Calculated properties

- Rb2CrTiS4 in Fddd: r2SCAN+rVV10 formation energy -1.4 eV/atom
- tetragonal ordered MgIn$_{0.25}$Ga$_{3.75}$ in P4/mmm: r2SCAN formation energy 0.0 eV/atom
- Sc2Ni2Tl in P4/mbm: r2SCAN formation energy -0.4 eV/atom
- rhombohedral MnFe$_3$Si$_4$ in R3: PBEsol formation energy -0.6 eV/atom
- NbMnGa in I4mm: r2SCAN (remark: doubtful: it relaxed to a cell whose proportions differ from the given one's by over 8%) formation energy -0.1 eV/atom
- hexagonal Ni$_6$SnSb in P$\bar{6}$m2, (1,1) superlattice: r2SCAN-L (remark: doubtful: it includes the strain energy of another functional's geometry) formation energy -0.1 eV/atom
- monoclinic C$_{10}$H$_{10}$N$_2$O$_4$ in P2$_1$/c: r2SCAN+rVV10 formation energy -0.2 eV/atom
- rhombohedral Na$_3$LuCl$_6$ in R3: PBEsol formation energy -2.0 eV/atom